First-principles data

compound & symmetry & theory & remark & energy of mixing from Co5Al3 and Ni5Al3 in the Cmmm structure [meV/atom] \\
\hline
Al3 Co1 Ni4 & #65 & DFT (PBEsol) & doubtful: the cell and its end members may not have kept one structure & 19.97 \\